DFT results

DFT (r2SCAN) gives Ge2PtRhZn4 [P-6m2] a Drude plasma frequency of 4.85 eV, an rms electron group velocity at E_F of 8.64 ×10⁵ m/s, an interconnect figure of merit ρλ of 20.4 ×10⁻¹⁶ Ω m², an ω_p,min of 1.89 eV, a maximum plasma frequency of 5.78 eV and a ρ_0λ along the best axis of 14.8 ×10⁻¹⁶ Ω m².

MACE-MPA-0 (machine-learned potential) predicts that CrPPt6 [P4/mmm] has a softest optical mode frequency at q = 0 (negative if unstable) of -204.9 cm-1.

DFT (r2SCAN) predicts that Nb6PtSn [Pm-3] has a ρ_calc of 10.1 g cm⁻³.

r2SCAN+rVV10 gives GeTe4Zr [Cmc21] (at T = 600 K) a κ-weighted median phonon group velocity for transport along the most conductive direction of 1.4 km/s and a median heat-carrier lifetime in the most thermally conductive direction of 13 ps.

DFT (r2SCAN) gives CsK6Lu7Hf5O24 [P1] a magnetization M of 0.00 μB/atom.

DFT (r2SCAN) predicts that CrFePd6 [P4/mmm] has a C11 of 218 GPa, a C12 of 153 GPa, a C13 of 149 GPa, a C33 of 222 GPa, a C44 of 93.3 GPa and a C66 of 91.1 GPa.

PET-MAD-S 1.6 (machine-learned potential) predicts that InAlS2 [C2/c] has a softest optical mode frequency at q = 0 (negative if unstable) of 24.86 cm-1.

r2SCAN+rVV10 gives C3Fe7 [Pnma] a magnetization M of 1.49 μB/atom.

DFT (r2SCAN) predicts that a (101)-oriented Ge2KLiNa2Si2 surface [Pnma] has a surface formation energy of 0.32 J m⁻².

DFT (r2SCAN) predicts that FeLaN2 [P3121] (at T = 600 K) has a κ_L along a in a single 100 nm grain of 2.3 W/(m K), an intragrain lattice thermal conductivity along b for a grain size of 100 nm of 2.3 W/(m K) and a c-axis κ_ph within one 100 nm crystallite of 2.9 W/(m K).

r2SCAN+rVV10 predicts that the (10-11) surface of Ba3V2Se8 [R-3m] (ending in half a plane of Ba over BaSe) has a surface formation energy of 0.38 J m⁻².

vdW-DF-C09 gives a nanosheet of ClHSc [R-3m] (2-layer stack) a cleavage energy E_cl of 0.34 J m⁻².

DFT (r2SCAN) gives the P-on-As substitutional defect at the interface of Al0.5Ga0.5As on (001)-oriented GaAs (sheet concentration of 0.78×10¹⁴ atoms/cm²) a segregation energy from bulk GaAs of -0.06 eV, a segregation energy from bulk Al0.5Ga0.5As of 0.00 eV and a band offset shift (Al0.5Ga0.5As − GaAs) of 0.00 eV.

DFT (r2SCAN) predicts that KS2Y [I41/amd] has a formation energy of -2.03 eV atom⁻¹.

DFT (r2SCAN) gives ClHoO3Se [Pnma] a wavenumber of the most intense infrared band of 654 cm-1, an intensity of the strongest infrared line of 1008 km/mol, a total infrared intensity of 3495 km/mol and a max. polar LO freq. of 910 cm-1.

mBJ predicts that Li8Se3SO16 [P2] has a strong-absorption onset (α = 10 μm⁻¹) of 7.463 eV, a reflectivity R(λ = 589 nm) of 4.083 %, a refractive index at 589 nm of 1.506, an extinction coefficient κ (λ = 589 nm) of 0.000, a refractive index at 193 nm of 1.665 and an extinction coefficient κ (λ = 193 nm) of 0.000.

r2SCAN+rVV10 predicts that P63/mmc Mg (0001) on top of Fm-3m LaS (100) has a work of separation of 0.879 J m⁻², a smallest cross-interface atomic separation of 2.81 Å and a contact potential difference V_CPD of 1.83 eV.

hybrid DFT (HSE06) gives Cl5FeSrTl [C2/c] a computed lowest direct bandgap of 3.67 eV and a computed band gap including spin-orbit coupling of 3.59 eV.

r2SCAN+SOC predicts that mobile holes (h⁺) in CdSe2Zn [P-4m2] has a peak relaxation-time-normalized power factor at 300 K of 6.9 ×10¹⁰ W/(m K² s), a peak relaxation-time-normalized power factor at 600 K of 24 ×10¹⁰ W/(m K² s) and a peak relaxation-time-normalized power factor at 900 K of 50 ×10¹⁰ W/(m K² s).

r2SCAN and r2SCAN+rVV10 gives In2MgTe4 [P-42m] a refractive index n_⊥ for polarisation normal to c of 2.787 and a refractive index for polarisation parallel to the c-axis of 2.740.

strained cells' levels (r2SCAN, without spin-orbit coupling) predicts that Mg2SSe2Zn [Cmc21] has a CBM deformation potential E_def of 4.4 eV.

OFR2 gives Hg substituting for Zn in Sr2PtZn [Amm2] (1 in 6) (remark: doubtful: it includes the strain energy of another functional's geometry) a substitution energy E_sub of -0.29 eV.

DFT (r2SCAN) predicts that O6ScTa2 [P321] has a magnetization M of 0.11 μB/atom.

r2SCAN+rVV10 and r2SCAN predicts that OSe3Te [P1] has a Fröhlich coupling constant α for holes of 1.99, a h⁺ polaron binding energy of 44 meV and an averaged LO-phonon energy E_LO of 22 meV.